DFT results

Compound & Space group & Method & Result \\
\hline
InRb$_4$AsCl$_{12}$ & P4/mmm & r²SCAN+rVV10 & band center ε_4s − E$_{VBM}$ of occupied As states -10.23 eV; number of electrons in occupied 4p states per As atom 2.5; number of electrons in occupied 3p states per Cl atom 5.5; band center ε_3p − E$_{VBM}$ of occupied Cl states -1.71 eV \\
orthorhombic Sr$_{2}$CuTeS$_{5}$ & #36 & DFT-r2SCAN & band center ε_3p − E$_{VBM}$ of occupied S states -2.49 eV \\
Ag3Cu3P2S8 & P1 & DFT-r2SCAN & band center ε_3p − E$_{VBM}$ of occupied S states -4.10 eV \\
CsCmTe4 & P4/nbm & r²SCAN+rVV10 & band center ε_5s − E$_{VBM}$ of occupied Te states -11.27 eV; number of electrons in occupied 5p states per Te atom 4.4; band center ε_5p − E$_{VBM}$ of occupied Te states -2.77 eV \\